First-principles data

Task: estimate the PBEsol result for N6 Ti4 V1 Zr1 (#146).
Answer: unit cell volume (hexagonal axes, Z = 3) 344.5 Å³

Task: estimate the SCAN+rVV10 result for Al4 Ga2 Pd1 Y1 (#123).
Answer: unit cell volume 142.4 Å³, number of atoms in the cell 8 and volume per atom 17.80 Å³

Q: What does r2SCAN give for CrSi2-type HfSn₂?
A: The unit cell volume (9 atoms) is 200.4 Å³.

Task: estimate the r2SCAN result for Ge5 Sn1 (#36).
Answer: unit cell volume (24 atoms) 591.6 Å³ and volume per atom 24.65 Å³

Task: estimate the PBEsol result for β-tantalum heminitride.
Answer: unit cell volume 117.8 Å³, number of formula units Z 3 and volume per atom 13.09 Å³

Task: estimate the r2SCAN result for P1 Sc2 Se1 (#59).
Answer: unit cell volume 156.9 Å³, number of formula units Z 2 and volume per atom 19.62 Å³

Q: What does r2SCAN give for Nb2C (Pnma)?
A: The unit cell volume (12 atoms) is 168.8 Å³ and the volume per atom is 14.07 Å³.

Q: What does r2SCAN give for TiMo5 (C2/m)?
A: The unit cell volume (12 atoms) is 187.2 Å³.

Task: estimate the PBE result for Au2 Ge7 Mn2 Ni2 (#12).
Answer: unit cell volume (26 atoms) 429.5 Å³ and volume per atom 16.52 Å³

Q: What does r2SCAN+rVV10 give for Cu1 F8 W1 (#2)?
A: The unit cell volume (Z = 2) is 279.6 Å³.

Q: What does PET-MAD-S 1.6 (machine-learned potential) give for As1 K1 Li2 (#59)?
A: The unit cell volume is 183.7 Å³ and the number of formula units Z is 2.

Q: What does PBE give for L21 Ni₂MnSn?
A: The unit cell volume (16 atoms) is 222.4 Å³.

Q: What does LDA give for α-molybdenum diboride?
A: The unit cell volume (Z = 1) is 25.42 Å³.

Task: estimate the r2SCAN result for Ti3Ni3GeSi2 (P-62m).
Answer: unit cell volume (Z = 1) 119.1 Å³ and volume per atom 13.23 Å³

Task: estimate the PBEsol result for C3 Ta5 V1 (#156).
Answer: unit cell volume (9 atoms) 118.4 Å³

Q: What does r2SCAN+rVV10 give for Cu1 La2 Te4 Tl1 (#63)?
A: The unit cell volume (32 atoms) is 1078 Å³.